We ran r²SCAN on Hf4Rh3Cu (space group I4/mmm, no. 139) and found that its absolute value of the nuclear quadrupole coupling constant of copper is 3.82 MHz and its highest Cu NQR frequency is 1.91 MHz.
We ran r2SCAN+rVV10 on CuSe3I (space group R-3m, no. 166) and found that its absolute value of the nuclear quadrupole coupling constant of iodine is 249 MHz and its highest I NQR frequency is 69.6 MHz.
When LiCaMgSiN3 (space group C2/m) is calculated with r²SCAN, the absolute value of the nuclear quadrupole coupling constant of calcium is 2.77 MHz, the highest Ca NQR frequency is 0.590 MHz, the main component V_zz of the EFG tensor at Mg is -1.64 ×10²¹ V/m², the η of the EFG at Mg is 0.10, the absolute value of the nuclear quadrupole coupling constant of magnesium is 7.90 MHz and the highest Mg NQR frequency is 2.37 MHz.
We ran r2SCAN+U on Ca2YbCu2O4Cl2 (space group I4/mmm, no. 139) and found that its absolute value of the nuclear quadrupole coupling constant of copper is 15.6 MHz, its highest Cu NQR frequency is 7.79 MHz, its main component V_zz of the EFG tensor at O is 7.25 ×10²¹ V/m², its η of the EFG at O is 0.16, its absolute value of the nuclear quadrupole coupling constant of oxygen is 4.49 MHz and its highest O NQR frequency is 1.34 MHz.
We ran r²SCAN on Sr2Pd3CuZn4 (space group P-4m2, no. 115) and found that its absolute value of the nuclear quadrupole coupling constant of copper is 21.0 MHz and its highest Cu NQR frequency is 10.5 MHz.
When MnNpI6 (space group P-31m, no. 162) is calculated with r2SCAN+U+rVV10, the absolute value of the nuclear quadrupole coupling constant of iodine is 363 MHz and the highest I NQR frequency is 102 MHz.
We ran r2SCAN+U on Cs2NiF5 (space group P4/mmm, no. 123) and found that its absolute value of the nuclear quadrupole coupling constant of nickel is 34.7 MHz and its highest Ni NQR frequency is 17.3 MHz.
When LiAuO2 (space group I4122, no. 98) is calculated with r²SCAN, the absolute value of the nuclear quadrupole coupling constant of oxygen is 8.97 MHz and the highest O NQR frequency is 2.47 MHz.
When SrPt3Zn2 (space group P6/mmm, no. 191) is calculated with r²SCAN, the absolute value of the nuclear quadrupole coupling constant of zinc is 23.0 MHz and the highest Zn NQR frequency is 6.89 MHz.
When Sc4ZnGaO (space group Cmcm) is calculated with r²SCAN, the absolute value of the nuclear quadrupole coupling constant of gallium is 3.64 MHz, the highest Ga NQR frequency is 1.83 MHz, the main component V_zz of the EFG tensor at O is 3.85 ×10²¹ V/m², the η of the EFG at O is 0.00, the absolute value of the nuclear quadrupole coupling constant of oxygen is 2.38 MHz and the highest O NQR frequency is 0.714 MHz.
We ran r2SCAN+rVV10 on RbKSiSeS2 (space group C2/m, no. 12) and found that its absolute value of the nuclear quadrupole coupling constant of potassium is 1.84 MHz, its highest K NQR frequency is 0.922 MHz, its main component V_zz of the EFG tensor at Si is -3.34 ×10²¹ V/m², its η of the EFG at Si is 0.75, its main component V_zz of the EFG tensor at Se is 29.9 ×10²¹ V/m² and its η of the EFG at Se is 0.14.
We ran r2SCAN+rVV10 on CsRbSiSe2S (space group C2/m, no. 12) and found that its absolute value of the nuclear quadrupole coupling constant of sulfur is 20.6 MHz and its highest S NQR frequency is 10.8 MHz.
When KBaAu2H6 (space group C2/c, no. 15) is calculated with r²SCAN, the absolute value of the nuclear quadrupole coupling constant of barium is 17.5 MHz and the highest Ba NQR frequency is 9.18 MHz.
We ran r²SCAN on KGd2CuS4 (space group Cmcm, no. 63) and found that its absolute value of the nuclear quadrupole coupling constant of gadolinium is 64.1 MHz, its highest Gd NQR frequency is 32.2 MHz, its main component V_zz of the EFG tensor at Cu is -2.29 ×10²¹ V/m², its η of the EFG at Cu is 0.86, its absolute value of the nuclear quadrupole coupling constant of copper is 12.2 MHz and its highest Cu NQR frequency is 6.81 MHz.
When Zr3Cu3O (space group Fd-3m, no. 227) is calculated with r²SCAN, the absolute value of the nuclear quadrupole coupling constant of oxygen is 1.12 MHz and the highest O NQR frequency is 0.336 MHz.
We ran r2SCAN+rVV10 on Ca4SbNTe (space group Cmcm) and found that its absolute value of the nuclear quadrupole coupling constant of nitrogen is 0.739 MHz, its highest N NQR frequency is 0.563 MHz, its main component V_zz of the EFG tensor at Te is -4.31 ×10²¹ V/m² and its η of the EFG at Te is 0.35.